MgZn2S3 [Imm2], lithium replacing magnesium (Li_Mg)
functional: r2SCAN with HSE06 band edges
remark: further charges may be stable
ZPL energy for electron capture by the 0 charge state: 3.08 eV
relaxation energy E_rel (electron capture, initial charge 0): 0.57 eV
mean energy of the phonons coupled to electron capture by a center of charge 0: 31 meV
lower bound on the HR factor for electron capture at charge 0: 18.4
classical CC-diagram barrier to nonradiative electron trapping by a defect of charge 0: 2.77 eV
peak photon energy emitted if electron capture by the 0 charge state is radiative: 2.51 eV

C4H4BrN2NaO3 [C2/c], fluorine replacing oxygen (F_O), on the 8f position with (x, y, z) = (0.15, 0.36, 0.86)
functional: r2SCAN+rVV10 with HSE06 band edges
ZPL energy for electron capture by the 0 charge state: 2.45 eV
relaxation energy E_rel (electron capture, initial charge 0): 2.67 eV

baddeleyite (ZrO2), cerium replacing zirconium (Ce_Zr)
functional: HSE06
remark: further charges may be stable
no-phonon line energy for hole trapping by the defect in charge state -1: 3.53 eV
dFC (hole capture, initial charge state -1): 0.99 eV
average phonon energy for hole capture in charge state -1: 76 meV
HR factor S, lower limit (h⁺ capture, charge state -1): 13.0
classical barrier for nonradiative hole capture in charge state -1: 1.62 eV
free-to-bound emission peak (radiative hole capture, initial q = -1): 2.54 eV

FeSbSe [P21/c], oxygen replacing selenium (O_Se)
functional: r2SCAN with HSE06 band edges
no-phonon line energy for hole trapping by the defect in charge state +1: 0.64 eV
dFC (hole capture, initial charge state +1): 0.18 eV
average phonon energy for hole capture in charge state +1: 25 meV
HR factor S, lower limit (h⁺ capture, charge state +1): 7.2
classical barrier for nonradiative hole capture in charge state +1: 0.30 eV
free-to-bound emission peak (radiative hole capture, initial q = +1): 0.46 eV

Sr2AlGeP [P21/m], nitrogen replacing germanium (N_Ge)
functional: r2SCAN+rVV10 with HSE06 band edges
no-phonon line energy for hole trapping by the defect in charge state 0: 0.48 eV
dFC (hole capture, initial charge state 0): 0.42 eV
average phonon energy for hole capture in charge state 0: 29 meV
classical barrier for nonradiative hole capture in charge state 0: 0.00 eV

Li8N2Te [I41md], Si on N's site
functional: r2SCAN with HSE06 band edges
remark: further charges may be stable
no-phonon line energy for hole trapping by the defect in charge state -1: 2.00 eV
dFC (hole capture, initial charge state -1): 0.54 eV
average phonon energy for hole capture in charge state -1: 66 meV
HR factor S, lower limit (h⁺ capture, charge state -1): 8.2
free-to-bound emission peak (radiative hole capture, initial q = -1): 1.46 eV

CaSnF6 [R-3], fluorine self-interstitial (F_i)
functional: r2SCAN with HSE06 band edges
ZPL energy for electron capture by the 0 charge state: 5.18 eV
mean energy of the phonons coupled to electron capture by a center of charge 0: 50 meV

Na5Hf2F13 [C2/m], niobium replacing hafnium (Nb_Hf)
functional: r2SCAN with HSE06 band edges
no-phonon line energy for hole trapping by the defect in charge state 0: 5.16 eV
dFC (hole capture, initial charge state 0): 1.61 eV
average phonon energy for hole capture in charge state 0: 61 meV
HR factor S, lower limit (h⁺ capture, charge state 0): 26.5
free-to-bound emission peak (radiative hole capture, initial q = 0): 3.55 eV

C4H2Cl2N4O2 [C2/c], H vacancy, site 8f at 0.1 0.07 0.01
functional: r2SCAN+rVV10 with HSE06 band edges
no-phonon line energy for hole trapping by the defect in charge state 0: 1.94 eV
dFC (hole capture, initial charge state 0): 2.39 eV

pre-perovskite PbTiO3, titanium self-interstitial (Ti_i)
functional: r2SCAN with HSE06 band edges
remark: further charges may be stable
no-phonon line energy for hole trapping by the defect in charge state +2: 2.14 eV
dFC (hole capture, initial charge state +2): 0.45 eV
average phonon energy for hole capture in charge state +2: 53 meV
HR factor S, lower limit (h⁺ capture, charge state +2): 8.5
classical barrier for nonradiative hole capture in charge state +2: 1.58 eV
free-to-bound emission peak (radiative hole capture, initial q = +2): 1.69 eV

T2-MgAl2C2 [P-3m1], vanadium replacing magnesium
functional: r2SCAN with HSE06 band edges
ZPL energy for electron capture by the +1 charge state: 1.84 eV
relaxation energy E_rel (electron capture, initial charge +1): 0.35 eV
mean energy of the phonons coupled to electron capture by a center of charge +1: 73 meV
lower bound on the HR factor for electron capture at charge +1: 4.8
classical CC-diagram barrier to nonradiative electron trapping by a defect of charge +1: 1.58 eV
peak photon energy emitted if electron capture by the +1 charge state is radiative: 1.49 eV

zinc-blende CdTe, cadmium antisite on the tellurium site (Cd_Te)
functional: r2SCAN+rVV10 with HSE06 band edges
remark: further charges may be stable
no-phonon line energy for hole trapping by the defect in charge state 0: 0.85 eV
dFC (hole capture, initial charge state 0): 0.51 eV
average phonon energy for hole capture in charge state 0: 8 meV
HR factor S, lower limit (h⁺ capture, charge state 0): 62.7
classical barrier for nonradiative hole capture in charge state 0: 0.06 eV

Na2UF8 [I4/mmm], Sm on Na's site
functional: r2SCAN with HSE06 band edges
remark: further charges may be stable
no-phonon line energy for hole trapping by the defect in charge state +1: 2.96 eV
dFC (hole capture, initial charge state +1): 0.55 eV
average phonon energy for hole capture in charge state +1: 66 meV
HR factor S, lower limit (h⁺ capture, charge state +1): 8.2
classical barrier for nonradiative hole capture in charge state +1: 2.67 eV
free-to-bound emission peak (radiative hole capture, initial q = +1): 2.42 eV

ordered BaZr0.75Ti0.25O3 [I4mm], oxygen monovacancy (V_O), Wyckoff position 2a (0, 0, -0.0)
functional: r2SCAN with HSE06 band edges
remark: further charges may be stable; By its imaginary polar vibration the perfect crystal would distort at 0 K, and these numbers are for the undistorted form
no-phonon line energy for hole trapping by the defect in charge state +1: 3.80 eV
dFC (hole capture, initial charge state +1): 1.10 eV
average phonon energy for hole capture in charge state +1: 76 meV
HR factor S, lower limit (h⁺ capture, charge state +1): 14.5
classical barrier for nonradiative hole capture in charge state +1: 1.65 eV
free-to-bound emission peak (radiative hole capture, initial q = +1): 2.70 eV

BaV2TeO8 [P21/c], molybdenum replacing vanadium (Mo_V), crystallographic site 4e, x/a = 0.49, y/b = 0.16, z/c = 0.41
functional: r2SCAN with HSE06 band edges
no-phonon line energy for hole trapping by the defect in charge state 0: 2.57 eV
dFC (hole capture, initial charge state 0): 1.11 eV
average phonon energy for hole capture in charge state 0: 70 meV
free-to-bound emission peak (radiative hole capture, initial q = 0): 1.46 eV
emission linewidth at 300 K for hole capture by the 0 charge state: 0.70 eV

N-Nb2O5, oxygen monovacancy (V_O), 4i site at (0.3, 0, 0.78)
functional: DD-RSH-CAM
remark: further charges may be stable; By its imaginary polar vibration the perfect crystal would distort at 0 K, and these numbers are for the undistorted form
no-phonon line energy for hole trapping by the defect in charge state +1: 3.01 eV
dFC (hole capture, initial charge state +1): 1.20 eV
average phonon energy for hole capture in charge state +1: 86 meV
HR factor S, lower limit (h⁺ capture, charge state +1): 14.0
classical barrier for nonradiative hole capture in charge state +1: 0.68 eV
free-to-bound emission peak (radiative hole capture, initial q = +1): 1.81 eV

α-Al2O3, hafnium replacing aluminum (Hf_Al)
functional: HSE06
remark: further charges may be stable
no-phonon line energy for hole trapping by the defect in charge state 0: 6.80 eV
dFC (hole capture, initial charge state 0): 1.07 eV
average phonon energy for hole capture in charge state 0: 91 meV
HR factor S, lower limit (h⁺ capture, charge state 0): 11.8
classical barrier for nonradiative hole capture in charge state 0: 7.71 eV
free-to-bound emission peak (radiative hole capture, initial q = 0): 5.74 eV

Ca2Mg(PO4)2·2H2O [P-1], magnesium antisite on the calcium site (Mg_Ca)
functional: r2SCAN with HSE06 band edges
remark: further charges may be stable
ZPL energy for electron capture by the +1 charge state: 6.16 eV
relaxation energy E_rel (electron capture, initial charge +1): 1.41 eV
mean energy of the phonons coupled to electron capture by a center of charge +1: 95 meV
lower bound on the HR factor for electron capture at charge +1: 14.8
classical CC-diagram barrier to nonradiative electron trapping by a defect of charge +1: 4.03 eV
peak photon energy emitted if electron capture by the +1 charge state is radiative: 4.76 eV

K2TeI6 [P21/c], hydrogen interstitial (H_i)
functional: r2SCAN+rVV10 with HSE06 band edges
no-phonon line energy for hole trapping by the defect in charge state 0: 1.19 eV
dFC (hole capture, initial charge state 0): 0.62 eV
free-to-bound emission peak (radiative hole capture, initial q = 0): 0.58 eV
emission linewidth at 300 K for hole capture by the 0 charge state: 0.43 eV

Mg4ZnO5 [C2/m], interstitial O
functional: r2SCAN with HSE06 band edges
no-phonon line energy for hole trapping by the defect in charge state -2: 4.18 eV
dFC (hole capture, initial charge state -2): 1.84 eV
average phonon energy for hole capture in charge state -2: 54 meV
HR factor S, lower limit (h⁺ capture, charge state -2): 34.4
classical barrier for nonradiative hole capture in charge state -2: 0.75 eV
free-to-bound emission peak (radiative hole capture, initial q = -2): 2.34 eV

BaSi2O2N2 [Pbcn], nitrogen monovacancy (V_N)
functional: r2SCAN with HSE06 band edges
ZPL energy for electron capture by the +2 charge state: 2.35 eV
relaxation energy E_rel (electron capture, initial charge +2): 1.74 eV

Sr6CaHf(BO3)6 [R-3], boron monovacancy (V_B)
functional: r2SCAN with HSE06 band edges
remark: further charges may be stable
ZPL energy for electron capture by the -1 charge state: 3.33 eV
classical CC-diagram barrier to nonradiative electron trapping by a defect of charge -1: 0.01 eV

ZnAl10O16 [R3m], aluminum monovacancy (V_Al), Wyckoff position 3a (0, 0, 0.62)
functional: r2SCAN with HSE06 band edges
ZPL energy for electron capture by the -2 charge state: 3.81 eV
relaxation energy E_rel (electron capture, initial charge -2): 1.44 eV
mean energy of the phonons coupled to electron capture by a center of charge -2: 83 meV
lower bound on the HR factor for electron capture at charge -2: 17.4
classical CC-diagram barrier to nonradiative electron trapping by a defect of charge -2: 0.97 eV
peak photon energy emitted if electron capture by the -2 charge state is radiative: 2.37 eV

CuAl3P2Se2 [P-4m2], nitrogen replacing selenium (N_Se)
functional: r2SCAN with HSE06 band edges
remark: further charges may be stable
ZPL energy for electron capture by the 0 charge state: 1.21 eV
relaxation energy E_rel (electron capture, initial charge 0): 0.11 eV
peak photon energy emitted if electron capture by the 0 charge state is radiative: 1.10 eV
PL band width W(300 K) for electron capture by the 0 state: 0.18 eV